DFT results

formula, symmetry, case, measured, functional, surface electron affinity χ [eV]
C12H12Br3N2Sb(-111) surface, P-1, "terminated by H (out of CH2), with H, half a plane of H, half a plane of H, CH (out of CH2) and C beneath, from the bulk band edges", -, HSE06, 2.4
tetragonal TiSnO3(100) surface, -, "SnO-terminated, with TiO2 beneath, from the bulk band edges", -, r2SCAN, 3.4
tetragonal hafnium oxide(100) surface, -, "HfO2-terminated, with HfO2 beneath, from the bulk band edges", HfO2 (phase not stated): surface electron affinity = 2.5 eV, r2SCAN, 0.8
Ag2SiS3(110) surface, Cmc21, "terminated by 2 S, with Si beneath, from the bulk band edges", -, r2SCAN, 4.2